DFT results

crystal & symmetry & functional & states at the Fermi level per eV per atom of its element (Ti 3d) & states at the Fermi level per eV per atom of its element (Co 3d) & states at the Fermi level per eV per atom of its element (Ga 4s) & states at the Fermi level per eV per atom of its element (Ga 4p) \\
\hline
Ti-Co-Ga compound Ti$_6$CoGa$_2$ & P$\bar{6}$2m, hexagonal & r²SCAN & 1.21 & 0.63 & 0.015 & 0.22 \\